Calculated properties

formula & space group & method & remark & result \\
\hline
Zr$_{2}$BiLiO$_{6}$ & #123 & MACE-MPA-0+D3(BJ) (machine-learned potential) & - & cell volume 141.7 Å³; number of atoms in the cell 10 \\
SmCr4Ge2 & I4/mcm & GGA-PBE & - & cell volume 458.9 Å³; number of formula units Z 4 \\
BiIn$_{4}$Ag$_{3}$ & #6 & PET-MAD-S 1.6 (machine-learned potential) & - & cell volume (8 atoms) 190.3 Å³ \\
V$_{2}$O & #164 & revTPSS & - & cell volume (3 atoms) 31.19 Å³; volume per atom 10.40 Å³ \\
CoNiCu & P3m1 & PET-OMat-S (machine-learned potential) & - & cell volume (Z = 1) 33.39 Å³ \\
PdSrP & #194 & GGA-PBEsol & - & cell volume (6 atoms) 128.6 Å³ \\
SrO$_{6}$Br$_{2}$ & #15 & SevenNet-0 (machine-learned potential) & - & cell volume (Z = 4) 626.0 Å³ \\
PbS & R3m & r2SCAN+rVV10 & - & cell volume (hexagonal axes, 18 atoms) 558.1 Å³ \\
SrCdCu2As2 & P-3m1 & GGA-PBEsol & - & cell volume (6 atoms) 114.4 Å³; volume per atom 19.06 Å³ \\
CdPd$_{2}$Sr & #166 & r²SCAN & - & cell volume (hexagonal axes, 36 atoms) 759.6 Å³ \\
IrCoO$_{3}$ & #2 & r2SCAN+U & - & cell volume (Z = 2) 106.3 Å³ \\
Co & I4/mmm & EAM (force field) & doubtful: it relaxed to a cell whose proportions differ from the given one's by over 8% & cell volume 22.22 Å³; number of atoms in the cell 2; volume per atom 11.11 Å³ \\
AlLaZnIn2 & I-4m2 & PET-MAD-S 1.6 (machine-learned potential) & - & cell volume (10 atoms) 231.6 Å³; volume per atom 23.16 Å³ \\
PaPu6O12 & R-3 & r2SCAN+U & - & cell volume (hexagonal axes, 57 atoms) 881.8 Å³ \\
InLuS$_{3}$ & #36 & r²SCAN & - & cell volume (Z = 4) 513.2 Å³ \\
InCu$_{3}$ & #194 & r²SCAN & - & cell volume 110.7 Å³; number of atoms in the cell 8 \\